First-principles data

Within r2SCAN + SOC, barium aluminum telluride (Ba3Al2Te6) [C2/c] is found to have a valence spin splitting of 0.00 meV, a valence spin splitting coefficient α of 0.00 eV Å, a conduction spin splitting of 0.00 meV and a conduction spin splitting coefficient α of 0.00 eV Å.

nickel niobium oxide (NiNb2O6) [P-1] was studied in r2SCAN+U, where its hole mass (at 3° from a) equals 4.9 m_e and its hole mass (at 15° from c) equals 19 m_e.

glassy In19.8Sn14.7Si2.2O63.4 was studied in r2SCAN+rVV10 (remark: a learned potential made the glass), where its electronic dielectric constant equals 4.26 and its static dielectric constant equals 15.8.

Within r2SCAN meta-GGA, Ba3Co(CN)3 [P63/m] is found to have a highest polar longitudinal frequency of 1735 cm-1.

SrNiF5 [C2/c] was studied in r2SCAN+U, where its mean field temperature equals 176 K, its Curie Weiss temperature equals -174 K, its magnon bandwidth equals 92 meV and its fastest magnon speed equals 55 km/s.

Within r2SCAN+rVV10, Ca3BrCl5 [Cmmm] is found to have a mean electron mass of 0.92 m_e.

H_i in zirconium niobium carbide (ZrNb2C3) [C2/m] was studied in r2SCAN meta-GGA, where its binding energy of one added H atom equals -1.44 eV, its volume that one added H atom takes up equals 3.8 Å³ and its change of the cell's net moment with one H atom added equals 0.00 μB.

Within r2SCAN meta-GGA, SrPdZn2Al [Imm2] is found to have a shear modulus of 22.7 GPa, a Young's modulus of 61.1 GPa, a Poisson ratio of 0.35, a density of 5.79 g/cm³, a hydrostatic bulk modulus of 66.1 GPa and a universal anisotropy index of 1.0.

MgPtF6 [R-3] was studied in r2SCAN meta-GGA, where its gap slope with pressure equals 52.6 meV/GPa, its calculated gap slope with log volume equals -1.75 eV, its calculated least direct gap slope with log volume equals -1.75 eV and its hydrostatic bulk modulus equals 33.3 GPa.

A (0 1 0) slab of Ga3Al2N2Sb3 [Cm] (3.8 Å thick film) was studied in r2SCAN meta-GGA, where its surface electron affinity equals 3.54 eV.

Within r2SCAN with HSE06 band edges, N_O in hafnium zirconium oxide (HfZrO4) [Cmmm] (4g (0.3, 0, 0), in the defect's most favourable growth limit) is found to have a formation energy with Fermi level at valence band top (charge +2) of -0.27 eV, a formation energy with Fermi level at valence band top (charge 0) of 2.17 eV and a formation energy with Fermi level at valence band top (charge -1) of 3.96 eV.

molybdenum carbide (MoC) [Cmcm] was studied in r2SCAN+SOC, where its density of states within about 0.2 eV of the Fermi level equals 0.482 states/eV per atom and its mean Fermi velocity equals 6.049 10⁵ m/s.